Calculated properties

crystal & space group & theory & result \\
\hline
monoclinic bismuth chromite & - & r²SCAN+U & unit cell volume (Z = 8) 476.4 Å³; volume per atom 11.91 Å³ \\
ScGa$_7$N$_8$ & No. 8 & r²SCAN+rVV10 & unit cell volume 373.4 Å³; number of formula units Z 2 \\
ZnIn2SnSb4 & I-42m & r²SCAN+rVV10 & conventional cell volume 525.6 Å³; number of atoms in the cell 16; volume per atom 32.85 Å³ \\
rock-salt lithium chloride & No. 225 & DFT-LDA & cell volume V (Z = 4) 123.2 Å³ \\
ZnIn$_5$ & No. 65 & DFT (PBEsol) & unit-cell volume 284.8 Å³; number of formula units Z 2 \\
1T-palladium disulfide & - & rVV10 & unit cell volume (3 atoms) 54.86 Å³; volume per atom 18.29 Å³ \\
ZrGa$_2$ & No. 74 & r2SCAN meta-GGA & cell volume (Z = 4) 209.0 Å³ \\
InBNP & No. 187 & rev-vdW-DF2 & volume of the conventional unit cell 69.38 Å³; number of atoms in the cell 4 \\
PbB4O7 & Pmn21 & HSE06 hybrid DFT & unit cell volume (24 atoms) 205.4 Å³; volume per atom 8.560 Å³ \\
Sn$_3$GeO$_8$ & No. 71 & PET-OMAD-S+D3(BJ) (machine-learned potential) & unit cell volume 271.9 Å³; number of formula units Z 2; volume per atom 11.33 Å³ \\
LiLuRuH$_6$ & No. 216 & DFT (PBEsol) & cell volume 295.7 Å³; number of formula units Z 4 \\
BaLaO$_2$Br & No. 141 & r²SCAN+D3 & unit cell volume 964.0 Å³; number of atoms in the cell 40 \\
Fe$_2$Pt$_3$ & No. 166 & EAM (force field) & unit cell volume (hexagonal axes, 15 atoms) 203.4 Å³ \\
Ag$_2$GaSn & No. 123 & r2SCAN meta-GGA & unit-cell volume (Z = 1) 77.44 Å³ \\
antiperovskite Sc$_3$InN & No. 221 & r2SCAN meta-GGA & unit-cell volume 88.40 Å³; number of atoms in the cell 5; volume per atom 17.68 Å³ \\
SrAgAs & P-6m2 & r2SCAN meta-GGA & volume of the conventional unit cell 76.00 Å³; number of formula units Z 1 \\
CdBi$_2$ & No. 205 & r²SCAN+rVV10 & unit cell volume 371.3 Å³; number of formula units Z 4; volume per atom 30.94 Å³ \\
V$_2$CoNiSi$_8$ & No. 160 & DFT (PBE) & conventional cell volume (hexagonal axes, Z = 3) 507.4 Å³ \\
Sr$_2$CaSi$_3$P$_6$ & No. 122 & r²SCAN+rVV10 & cell volume V (Z = 4) 1068 Å³ \\
Cd$_3$SbCl$_3$ & No. 6 & r²SCAN+D4 & unit cell volume (7 atoms) 227.4 Å³; volume per atom 32.49 Å³ \\
LaAuZn$_2$Ge & No. 44 & PET-OMat-S (machine-learned potential) & unit cell volume (Z = 2) 204.0 Å³; volume per atom 20.40 Å³ \\
InAlO$_3$ & No. 194 & DFT (PBEsol) & volume of the unit cell 109.3 Å³; number of atoms in the cell 10; volume per atom 10.93 Å³ \\
C4H12NBr & P4/nmm & r²SCAN+rVV10 & cell volume V (Z = 2) 306.7 Å³ \\
Ag2CaO4 & I41/a & DFT (PBE) & volume of the conventional unit cell (28 atoms) 368.5 Å³ \\
EuGa$_{14}$SiAs$_{16}$ & No. 121 & r2SCAN meta-GGA & unit cell volume (Z = 2) 1507 Å³; volume per atom 23.55 Å³ \\
CsRb$_2$TeF & No. 123 & r2SCAN meta-GGA & cell volume V (Z = 1) 180.2 Å³; volume per atom 36.04 Å³ \\
PbSnSSe & No. 10 & PET-OMAD-S (machine-learned potential) & cell volume V (8 atoms) 208.5 Å³; volume per atom 26.06 Å³ \\
CaMg$_2$As$_2$ & No. 164 & DFT-LDA & cell volume V (5 atoms) 112.3 Å³ \\
LuLa$_4$Sc$_3$Si$_4$ & No. 12 & DFT (PBEsol) & cell volume V 592.9 Å³; number of atoms in the cell 24 \\
TaNbS$_5$ & No. 8 & DFT (PBEsol) & unit cell volume (Z = 2) 345.9 Å³ \\
Al$_6$GaN$_3$As$_4$ & No. 160 & r2SCAN meta-GGA & cell volume (hexagonal axes) 716.1 Å³; number of atoms in the cell 42 \\
cubic cadmium indium sulfide & - & r2SCAN meta-GGA & unit cell volume 1299 Å³; number of formula units Z 8 \\